DFT results

BaFe2O4 (Cmc21) / r²SCAN+U / elastic compliance constant s11 at T = 0 K: 12.4 1/TPa / elastic compliance constant s22 at T = 0 K: 11.3 1/TPa / elastic compliance constant s33 at T = 0 K: 12.3 1/TPa / elastic compliance constant s12 at T = 0 K: -3.50 1/TPa / elastic compliance constant s13 at T = 0 K: -1.89 1/TPa / elastic compliance constant s23 at T = 0 K: -5.48 1/TPa
rhombohedral LaGaO3 / r2SCAN / sum of the 0 K compliance matrix elements S11 and S12: 2.59 1/TPa / elastic compliance constant s13 at T = 0 K: -0.82 1/TPa / elastic compliance constant s33 at T = 0 K: 3.60 1/TPa
perovskite SrIrO3 (Pnma) / r2SCAN / elastic compliance constant s11 at T = 0 K: 8.85 1/TPa / elastic compliance constant s22 at T = 0 K: 4.61 1/TPa / elastic compliance constant s33 at T = 0 K: 7.95 1/TPa / elastic compliance constant s12 at T = 0 K: -1.55 1/TPa / elastic compliance constant s13 at T = 0 K: -5.08 1/TPa / elastic compliance constant s23 at T = 0 K: -1.37 1/TPa
rhombohedral YOF (R-3m) / r2SCAN / sum of the 0 K compliance matrix elements S11 and S12: 4.14 1/TPa / elastic compliance constant s13 at T = 0 K: -1.99 1/TPa / elastic compliance constant s33 at T = 0 K: 6.75 1/TPa
InAlN2 (Pmc21) / r2SCAN / elastic compliance constant s11 at T = 0 K: 4.23 1/TPa / elastic compliance constant s22 at T = 0 K: 4.29 1/TPa / elastic compliance constant s33 at T = 0 K: 3.65 1/TPa / elastic compliance constant s12 at T = 0 K: -1.38 1/TPa / elastic compliance constant s13 at T = 0 K: -0.75 1/TPa / elastic compliance constant s23 at T = 0 K: -0.98 1/TPa
Ruddlesden-Popper Ba2ZrO4 / r2SCAN / sum of the 0 K compliance matrix elements S11 and S12: 4.32 1/TPa / elastic compliance constant s13 at T = 0 K: -1.54 1/TPa / elastic compliance constant s33 at T = 0 K: 6.30 1/TPa